Computed values

[r2SCAN] AgLaSrS3 (space group C2/m): density = 4.73 g/cc, energy above the convex hull of competing phases = 41 meV/atom, cohesive energy per atom = 4.79 eV per atom